First-principles data

Sn substituting for Si at the Ti₅Si₃(10-11)/Si(001) interface, 1.69×10¹⁴ atoms/cm² by r2SCAN (remark: another sort of site lies lower; an idealized interface; this method failed its lab check) => electron barrier height 0.10 eV, Schottky barrier height to p-type material, φBp 0.68 eV
Gd₃Si₅/AlGaN₂(000-1) Schottky junction by r2SCAN with HSE06 band edges (remark: this method failed its lab check; 4f levels left out) => n-SBH 1.26 eV, p-SBH 2.93 eV
P63/mmc La(0001) on R-3m Al4C3(0001) by r2SCAN+rVV10 with HSE06 band edges (remark: this method failed a lab check: a barrier's change between two metals on one substrate) => n-SBH 0.33 eV, p-SBH 1.82 eV
Ru₂Si/aluminum nitride (10-10) Schottky junction by r2SCAN with HSE06 band edges (remark: this method failed its lab check) => n-SBH 2.78 eV, p-SBH 2.83 eV
film of niobium(110) on zirconia(001) (tetragonal zirconia type) by r2SCAN+rVV10 with HSE06 band edges => n-SBH 1.14 eV
trichromium silicide/AlGaAs₂(001) Schottky junction by r2SCAN with HSE06 band edges (remark: this method failed a lab check: a barrier's change between two contacts on one III–V crystal; this method failed a lab check: a barrier's change between two nitrides or other such compounds on Si or Ge) => n-SBH 1.09 eV, p-SBH 0.65 eV
1L molybdenum ditelluride contacted by rhenium(10-10) by r2SCAN+rVV10 with HSE06 band edges (remark: this method failed a lab check: a barrier's change between two contacts, against spectra) => n-SBH 0.719 eV, p-SBH 0.657 eV
fcc palladium(100) deposited on cubic YAG(100) by r2SCAN+rVV10 with HSE06 band edges (remark: this method failed a lab check: a barrier's change between two metals on one substrate) => n-SBH 2.96 eV, p-SBH 3.28 eV
cubic iron(100) deposited on rhombohedral KNdTe₂(10-11), lattice match 2 by r2SCAN+rVV10 with HSE06 band edges (remark: this method failed a lab check: a barrier's change between two metals on one substrate; 4f levels left out) => n-SBH 0.200 eV, p-SBH 1.39 eV
rhodium dioxide/SiGe(001) Schottky junction by r2SCAN with HSE06 band edges (remark: this method failed its lab check) => n-SBH 0.75 eV, p-SBH 0.28 eV
cubic titanium nitride (100) deposited on trigonal GST(0001) by r2SCAN+rVV10 with HSE06 band edges (remark: this method failed a lab check: a barrier's change between two metals on one substrate) => n-SBH -0.237 eV, p-SBH 0.570 eV
Ti₀.₉Ba₀.₁O₁.₆₃N₀.₁₈/4H-SiC by r2SCAN with hybrid band edges (remark: a learned potential made the glass; this method failed a lab check: barrier for electrons) => conduction-band edge of Ti₀.₉Ba₀.₁O₁.₆₃N₀.₁₈ above that of 4H-SiC -0.527 eV
Fm-3m Al(111) on Fm-3m BaF2(111), fit 2 by r2SCAN+rVV10 with HSE06 band edges (remark: this method failed a lab check: a barrier's change between two metals on one substrate) => n-SBH 2.29 eV, p-SBH 6.55 eV
YRh₂/3C-SiC(110) Schottky junction by r2SCAN with HSE06 band edges (remark: this method failed its lab check) => n-SBH 0.65 eV, p-SBH 1.57 eV
R-3m HgIn(11-20) on Fm-3m SrSe(100) by r2SCAN+rVV10 with HSE06 band edges (remark: this method failed a lab check: a barrier's change between two metals on one substrate) => n-SBH 0.93 eV, p-SBH 2.01 eV
fcc silver(111) deposited on rhombohedral RbNdSe₂(0001) by r2SCAN+rVV10 with HSE06 band edges (remark: this method failed a lab check: a barrier's change between two metals on one substrate; 4f levels left out) => n-SBH 2.44 eV, p-SBH 0.0708 eV